Task: estimate the DFT-PBEsol result for PtCo₇Si₄ (Pmm2).
Answer: cell volume (12 atoms) 131.4 Å³

Q: What does rigid-ion Morse (force field) give for Sr₅MgO₆ (C2/m)?
A: The cell volume (24 atoms) is 378.9 Å³ and the volume per atom is 15.79 Å³.

Q: What does DFT-r2SCAN give for barium zinc fluoride (Cmc2₁)?
A: The cell volume (Z = 4) is 355.7 Å³.

Task: estimate the DFT-r2SCAN result for Mg₃Ta₂O₈ (R3̄m).
Answer: cell volume (hexagonal axes, Z = 3) 466.3 Å³

Q: What does r²SCAN+U give for Mn₂FeMoO₆ (R3)?
A: The cell volume (hexagonal axes) is 332.4 Å³, the number of atoms in the cell is 30 and the volume per atom is 11.08 Å³.

Q: What does DFT-r2SCAN give for Tl₂CdGeTe₄ (I4̄2m)?
A: The cell volume (16 atoms) is 526.4 Å³.

Q: What does DFT (LDA) give for CdHg₄Te₅ (Imm2)?
A: The cell volume is 672.5 Å³ and the number of formula units Z is 2.

Q: What does r²SCAN+rVV10 give for KNdCl₄ (I4₁/amd)?
A: The cell volume (24 atoms) is 659.5 Å³.

Q: What does DFT-HSE06 give for LiSrBi (P4/nmm)?
A: The cell volume (Z = 2) is 175.6 Å³.

Task: estimate the WC result for Mg2CdSe2Te (Cmc21).
Answer: cell volume 702.9 Å³, number of atoms in the cell 24 and volume per atom 29.29 Å³

Q: What does DFT-PBE give for ordered Sc₀.₅Al₀.₅N (P3m1)?
A: The cell volume is 50.33 Å³ and the number of atoms in the cell is 4.

Task: estimate the Stillinger-Weber (force field) result for Zn₃Se₂S (I4̄m2).
Answer: cell volume 262.7 Å³ and number of formula units Z 2

Q: What does DFT-r2SCAN give for CaPO₃ (P2₁/c)?
A: The cell volume (Z = 4) is 307.2 Å³.

Task: estimate the DFT-HSE06 result for Pb₃Zn₂STe₄ (Cm).
Answer: cell volume (Z = 2) 719.5 Å³

Q: What does DFT-r2SCAN give for Sc8NiCu2 (C2/m)?
A: The cell volume (Z = 2) is 442.0 Å³ and the volume per atom is 20.09 Å³.

Q: What does DFT-PBE give for Cd₃GaN (Pm3̄m)?
A: The cell volume is 99.29 Å³ and the number of formula units Z is 1.